{"compound": "Ca₂Cu₃In", "space_group": "Fmmm", "method": "r2SCAN meta-GGA", "imaginary part of the interband dielectric function at 0.5 eV": 44, "imaginary part of the interband dielectric function at 0.75 eV": 24, "imaginary part of the interband dielectric function at 1 eV": 19, "imaginary part of the interband dielectric function at 1.25 eV": 28, "imaginary part of the interband dielectric function at 1.5 eV": 14, "imaginary part of the interband dielectric function at 2 eV": 6.2}
{"compound": "FeTa₂F₁₂", "space_group": "P1̄", "method": "r2SCAN+U+rVV10 shifted to the HSE06 gap", "direct absorption onset at α = 1 μm⁻¹ [eV]": 3.86, "calculated absorption edge offset above Eg [eV]": 0.10, "direct absorption onset at α = 10 μm⁻¹ [eV]": 6.19, "direct absorption coefficient at 589 nm [per μm]": 0.00, "η_max of an ideal 0.5 μm thick solar cell (direct transitions only) [%]": 0.1}
{"compound": "Zr5TiIn4", "space_group": "P4/mmm", "method": "r2SCAN meta-GGA", "elastic stiffness constant C11 [GPa]": 167, "elastic stiffness constant C12 [GPa]": 51.4, "elastic stiffness constant C13 [GPa]": 79.8, "elastic stiffness constant C33 [GPa]": 140, "elastic stiffness constant C44 [GPa]": 78.3, "elastic stiffness constant C66 [GPa]": 15.1}
{"compound": "SrYInBr₆", "space_group": "P3̄1c", "method": "r2SCAN+rVV10", "abs(CQ) for Br [MHz]": 65.6, "highest-frequency Br NQR line [MHz]": 37.0}
{"compound": "Ca₄Ta₂O₉", "space_group": "P2₁/c", "system": "oxygen vacancy (VO), on the 4e position, fractional coordinates 0.2, 0.7, 0.63", "method": "r2SCAN with HSE06 band edges", "free-to-bound emission linewidth at room temperature (hole capture in charge state +1) [eV]": 0.72}
{"compound": "Sr₃ScIrO₆", "space_group": "R3̄c", "system": "p-type carriers", "method": "HSE06+SOC", "remark": "The holes are so heavy that they may hop rather than move in bands, which the calculation assumes", "Seebeck coefficient S at T = 900 K and doping concentration 1e+18 cm⁻³ [μV K⁻¹]": 807, "Seebeck coefficient S at T = 900 K and doping concentration 1e+19 cm⁻³ [μV K⁻¹]": 608, "Seebeck coefficient S at T = 900 K and doping concentration 1e+20 cm⁻³ [μV K⁻¹]": 410, "Seebeck coefficient S at T = 900 K and doping concentration 1e+21 cm⁻³ [μV K⁻¹]": 205}
{"compound": "Sr₂RhGa₂", "space_group": "C2/m", "method": "r2SCAN meta-GGA", "volume-normalized absorption cross section of a small nanosphere in water (400–700 nm) [μm²/μm³]": 26, "volume-normalized absorption cross section of a small nanosphere in water (700–1350 nm) [μm²/μm³]": 6.1}
{"compound": "hcp silver", "space_group": "P6₃/mmc", "method": "phonons alone in r2SCAN, at 300 K", "electron MFP at room temperature (r²SCAN, incl. SOC correction if any) [nm]": 45.1, "resistivity due to phonon scattering at room temperature, calculated with the r2SCAN functional and any correction for spin-orbit interaction [uOhm cm]": 1.95}
{"compound": "InHfTaO₆", "space_group": "P3̄1c", "method": "r2SCAN meta-GGA", "mean Bader effective charge QB of In [e]": 2.06, "mean Bader effective charge QB of Hf [e]": 2.69, "mean Bader effective charge QB of Ta [e]": 3.00, "mean Bader effective charge QB of O [e]": -1.29}
{"compound": "AgMg(110) on YF3(010) (β-YF3 structure)", "method": "r2SCAN+rVV10", "remark": "this method failed a lab check: a work of adhesion's change between two substrates", "separation work [J/m2]": 0.41, "adhesion energy Wad (capped at twice the metal's surface energy) [J/m2]": 0.41, "wetting angle θ [deg]": 129}
{"compound": "Li4Au2ZnSn", "space_group": "P-4m2", "method": "HSE06 hybrid DFT", "calculated bandgap energy [eV]": 0.00}
{"compound": "Sc₂PtIn₈", "space_group": "P4/mmm", "method": "r2SCAN meta-GGA", "In 5p electron count per atom (filled states)": 2.1, "In 5p-band center vs. EF (occupied states) [eV]": -3.70}
{"compound": "PdSiGe", "space_group": "Pmn2₁", "method": "HSE06 hybrid DFT", "D(E) averaged from about 0.2 eV below to about 0.2 eV above EF [states/eV per atom]": 0.259}
{"compound": "zirconium(IV) carbonate (Zr(CO₃)₂)", "space_group": "Pa3̄", "method": "r2SCAN+rVV10", "density ρ [g/cm3]": 2.85, "E_compound − E_competing phases [meV/atom]": 23, "crystal binding energy relative to isolated atoms [eV atom⁻¹]": 6.44}
{"compound": "Cd₂Pb₃Sn₃S₈", "space_group": "Pmm2", "method": "r2SCAN meta-GGA", "maximum first-shell bond length around tin [Å]": 3.181}
{"compound": "BaPdGa₆", "space_group": "P4/mmm", "method": "r2SCAN meta-GGA", "G-modulus [GPa]": 33.8, "Young's modulus [GPa]": 87.1, "Poisson coefficient": 0.29, "density ρ [g/cm3]": 6.80, "bulk modulus [GPa]": 67.9, "AU": 0.12}
{"compound": "RbHgInI4", "space_group": "C2/m", "method": "r2SCAN+rVV10", "abs(CQ) for In [MHz]": 29.7, "highest-frequency In NQR line [MHz]": 4.81}
{"compound": "ordered RbCd₀.₅Zn₁.₅F₆", "space_group": "R3̄m", "method": "HSE06 hybrid DFT", "calculated bandgap energy [eV]": 0.00}
{"compound": "strontium nickel molybdate (Sr₂NiMoO₆)", "space_group": "I4/m", "method": "PBEsol+DMFT at 600 K", "proportion of states on the magnetic ions at the poorer edge of the DMFT band gap, defined as 0 if the gap is absent or set by a broad band [%]": 1}
{"compound": "HoCu₄Ag", "space_group": "F4̄3m", "method": "r2SCAN meta-GGA", "elastic stiffness constant C11 [GPa]": 183, "elastic stiffness constant C12 [GPa]": 92.8, "elastic stiffness constant C44 [GPa]": 42.8}
{"compound": "K2PoCl6", "space_group": "P21/c", "method": "r2SCAN+rVV10", "cell volume per atom [Å³ per atom]": 29.4}
{"compound": "La₄RhAsTe₂", "space_group": "P2/m", "method": "r2SCAN+rVV10", "Fermi-level DOS including spin-orbit effects [per eV per atom]": 0.71}
{"compound": "YCo₃O₆", "space_group": "C2/m", "method": "r2SCAN+U", "bulk modulus [GPa]": 170}
{"compound": "MnPt₅Bi", "space_group": "P4/mmm", "method": "r2SCAN meta-GGA", "Mn 3d electron count per atom (filled states)": 5.5, "Mn 3d-band center vs. EF (occupied states) [eV]": -2.85, "Pt 5d electron count per atom (filled states)": 9.0, "Pt 5d-band center vs. EF (occupied states) [eV]": -3.22, "Bi 6s electron count per atom (filled states)": 1.8, "Bi 6s-band center vs. EF (occupied states) [eV]": -11.49}